r²SCAN gives Ni$_3$Ge$_2$ (space group Pnma, orthorhombic) an unscreened free-carrier plasma energy ħω_p of 3.70 eV, a lowest principal unscreened plasma frequency of 2.70 eV, a lowest plasmon frequency of 18.25 eV, a plasmonic FOM (−Re ε/Im ε) at 633 nm of 0.36, a solar-weighted absorptance of an optically thick sample of 40 % and a light transmittance τ$_v$ of a 10 nm layer of 33 %.
r²SCAN predicts that D024 Pt$_3$Zr (space group P6$_3$/mmc, hexagonal) has an unscreened free-carrier plasma energy ħω_p of 2.19 eV, a lowest principal unscreened plasma frequency of 1.98 eV, a lowest plasmon frequency of 12.90 eV, a solar-weighted absorptance of an optically thick sample of 44 %, a light transmittance τ$_v$ of a 10 nm layer of 14 % and a spectral extent of optical hyperbolicity of 0.00 eV.
r²SCAN gives AuUSi (space group P$\bar{6}$m2, hexagonal) an unscreened free-carrier plasma energy ħω_p of 2.33 eV, a solar-weighted absorptance of an optically thick sample of 50 %, a light transmittance τ$_v$ of a 10 nm layer of 28 % and a mean interband ε″ (800–2500 nm) of 25.
r²SCAN predicts that Al$_3$Ag$_8$ (space group C2/m, monoclinic) has an unscreened free-carrier plasma energy ħω_p of 7.81 eV, a lowest principal unscreened plasma frequency of 7.22 eV, a plasmonic FOM (−Re ε/Im ε) at 633 nm of 1.1, a solar-weighted absorptance of an optically thick sample of 21 %, a light transmittance τ$_v$ of a 10 nm layer of 32 % and a spectral extent of optical hyperbolicity of 0.00 eV.
r²SCAN predicts that PdRh$_3$Y$_4$ (space group P4/mmm, tetragonal) has an unscreened free-carrier plasma energy ħω_p of 4.61 eV, a lowest principal unscreened plasma frequency of 4.49 eV, a lowest plasmon frequency of 11.26 eV, a plasmonic FOM (−Re ε/Im ε) at 633 nm of 0.56, a solar-weighted absorptance of an optically thick sample of 40 % and a light transmittance τ$_v$ of a 10 nm layer of 45 %.
r²SCAN gives ZnPd$_4$Mg$_2$Y (space group R$\bar{3}$m, rhombohedral) an unscreened free-carrier plasma energy ħω_p of 5.91 eV, a lowest principal unscreened plasma frequency of 5.18 eV, a lowest plasmon frequency of 10.96 eV, a plasmonic FOM (−Re ε/Im ε) at 633 nm of 0.66, a solar-weighted absorptance of an optically thick sample of 33 % and a light transmittance τ$_v$ of a 10 nm layer of 38 %.
r²SCAN predicts that Th11Ru12C18 (space group I-43m) has an unscreened free-carrier plasma energy ħω_p of 1.88 eV, a lowest plasmon frequency of 14.95 eV, a solar-weighted absorptance of an optically thick sample of 48 %, a light transmittance τ$_v$ of a 10 nm layer of 26 % and a mean interband ε″ (800–2500 nm) of 33.
r²SCAN predicts that hcp Y has an unscreened free-carrier plasma energy ħω_p of 3.04 eV, a lowest principal unscreened plasma frequency of 2.73 eV, a lowest plasmon frequency of 6.67 eV, a solar-weighted absorptance of an optically thick sample of 46 %, a light transmittance τ$_v$ of a 10 nm layer of 25 % and a spectral extent of optical hyperbolicity of 0.00 eV.